Computed values

Within DFT (r2SCAN), SrMgAgAl₂ [Imm2] (keeping the SrMgInAl₂ lattice) is found to have a density of states within about 0.2 eV of the Fermi level of 0.497 states/eV per atom, a Drude plasma energy (mean over directions) of 5.089 eV and a resistivity times mean free path, ρλ (mean over directions) of 14.54 10⁻¹⁶ Ω m². Within DFT (PBEsol), MnFe [R-3m] is found to have a density of states within about 0.2 eV of the Fermi level of 1.588 states/eV per atom, a mean Fermi velocity of 3.171 10⁵ m/s, a spin polarisation near the Fermi level of 6.90 % and a largest spin moment on one atom of 0.228 μB. Au₂CuSn [R3m] (-1.5% biaxial (10-10) strain at constant perpendicular cell length) was studied in vdW-DF-cx, where its density of states within about 0.2 eV of the Fermi level equals 0.347 states/eV per atom, its mean Fermi velocity equals 9.639 10⁵ m/s, its energy relative to the unstrained cell equals 5.785 meV/atom and its mean in-plane stress, positive in tension equals -3.299 GPa. Within revTPSS, W₃VC₄ [Cmm2] is found to have a density of states within about 0.2 eV of the Fermi level of 0.409 states/eV per atom.